First-principles data

Compound; Space group; Functional; Result
Sc₉Ru₄Rh₃; Pm3̄m; r2SCAN; "cell volume V 273.3 Å³; number of formula units Z 1; volume per atom 17.08 Å³"
Cu₂GeTe₃ (copper germanium telluride); Imm2; r2SCAN; cell volume V (Z = 2) 321.8 Å³